r2SCAN run on SrCoGa₄ [#51] finished: Bader volume averaged over Sr sites = 18.9 Å3, Bader volume averaged over Co sites = 14.8 Å3, Bader volume averaged over Ga sites = 19.2 Å3
r2SCAN run on MgPd₄Sn₅ [#12] finished: Pd 4d contribution to N(EF) in states per eV per Pd atom = 0.19, Sn 5s contribution to N(EF) in states per eV per Sn atom = 0.13, Sn 5p contribution to N(EF) in states per eV per Sn atom = 0.35
PBEsol run on Sr₂YAgSe₄ [#10], external pressure of 4 GPa (remark: doubtful) finished: average high-frequency dielectric constant = 7.602, polarization-averaged long-wavelength refractive index = 2.757
r2SCAN and r2SCAN+rVV10 run on Y₂Te₃ [#12] finished: highest polar LO phonon frequency = 204 cm-1
HSE06 run on CuIn₂AsS₂ [#119], temperature: 300 finished: component of the lattice thermal conductivity tensor along c at 300 K (DFT-HSE06, BTE) = 5.64 W/m-K
a dielectric-dependent hybrid with spin–orbit coupling run on junction between β-Ga₂O₃ and β-Al₀.₇₅Ga₁.₂₅O₃, pseudomorphic on β-Ga₂O₃(010) (remark: this method failed a lab check: barrier for holes) finished: ΔEv (β-Ga₂O₃ relative to β-Al₀.₇₅Ga₁.₂₅O₃) = -0.008 eV
r2SCAN+rVV10 and r2SCAN run on La₃PSe₆ [#36] finished: stiffness coefficient c44 = 12.2 GPa, stiffness coefficient c55 = 9.3 GPa, stiffness coefficient c66 = 18.9 GPa
PET-OMAD-S (machine-learned potential) run on Ti2GaSb3 [P-4m2], on the lattice of Zr2GaSb3 (remark: without LO-TO splitting) finished: highest Γ-point phonon frequency = 204 cm-1
r2SCAN run on YbZn₂ [#74] finished: compression modulus = 60 GPa
HSE06 with spin–orbit coupling run on junction between In₀.₆₂₅Al₀.₃₇₅P and Ge, pseudomorphic on AlAs₀.₈₇₅Sb₀.₁₂₅(110) (remark: this method failed a lab check: barrier for electrons) finished: ΔEc (Ge relative to In₀.₆₂₅Al₀.₃₇₅P) = -0.513 eV
PBEsol run on CaIr₂GaSi [#129] finished: elastic modulus C33 = 229.6 GPa, elastic modulus C44 = 49.24 GPa, ν (Hill average) = 0.340, aggregate compressional wave velocity VP = 4.765 km/s, speed of sound (shear waves, polycrystal) = 2.347 km/s, θD from the mean sound velocity = 304.9 K
r2SCAN run on Li₂PdP₄O₁₂ [#2] finished: electron effective mass m* = 27.00 m_0